Calculated properties

Calculations on Lu5Y3O12 (space group I212121, No. 24) (at T = 600 K) with DFT-r2SCAN yield a median MFP of heat-carrying phonons of 63 nm, a median vg of heat-carrying phonons of 2.8 km s⁻¹ and a median relaxation time of heat-carrying phonons of 19 ps.

Calculations on Ti2O(PO4)2 (space group C2/m, No. 12) (at T = 600 K) with DFT-r2SCAN yield a median MFP of heat-carrying phonons of 5.8 nm, a median vg of heat-carrying phonons of 3.6 km s⁻¹ and a median relaxation time of heat-carrying phonons of 1.5 ps.

With r2SCAN+rVV10, we obtain for NaSnP (space group P63mc, No. 186) (at T = 300 K) a median MFP of heat-carrying phonons of 24 nm, a median vg of heat-carrying phonons of 1.9 km s⁻¹ and a median relaxation time of heat-carrying phonons of 12 ps.

With r2SCAN+rVV10, we obtain for MgIn4SnSe8 (space group R3m, No. 160) (at T = 300 K) a median MFP of heat-carrying phonons of 47 nm, a median vg of heat-carrying phonons of 1.9 km s⁻¹ and a median relaxation time of heat-carrying phonons of 26 ps.